C$_{18}$H$_{13}$ClN$_{2}$O [P$\bar{1}$, No. 2] was studied in r²SCAN+rVV10 shifted to the HSE06 gap, where its calculated onset above band gap equals 0.00 eV, its direct absorption at 589 nm equals 0.00 per μm and its efficiency of an ideal solar cell 0.5 μm thick by direct absorption equals 19.8 %.